r²SCAN+U run on Mn₂Ti₃NbP₆O₂₄ (R3) finished: m_h (∥ ab) = 46 m_0, m*_h,∥c = 10 m_0